crystal	space group	case	theory	median mean free path Λ of thermal energy carriers [nm]	median group velocity of heat-carrying phonons [km s⁻¹]	median relaxation time τ of the heat carriers [ps]
LiCrW₂O₈	No. 15	T/K = 600	r²SCAN+U	14	2.8	4.4
Ba4NiO6	R-3c	at 600 K	r²SCAN+U	12	2.2	5.2
MnCu₃	No. 221	T/K = 600	DFT-r2SCAN	3.1	2.5	1.3
HgCdSe₂	No. 156	T/K = 300	r²SCAN+rVV10	5.8	1.2	4.6
Ba2TmRuO6	Fm-3m	at 600 K	DFT-r2SCAN	11	2.8	4.8
Ca₂RhNbO₆	No. 14	T/K = 300	DFT-r2SCAN	41	3.7	9.4
CoScTe	No. 216	T/K = 600	DFT-r2SCAN	19	2.9	6.4
Ti₂ZnN	No. 194	T/K = 600	DFT-r2SCAN	9.1	3.7	2.4
Cu₂MnGeSe₄	No. 31	T/K = 300	DFT-r2SCAN	130	1.9	46
KGaPH	P3m1	at 600 K	DFT-r2SCAN	6.6	2.6	2.4
LiCa₂SiN₃	No. 14	T/K = 300	DFT-r2SCAN	27	3.8	5.2
WFeSi	No. 216	T/K = 600	DFT-r2SCAN	58	3.3	15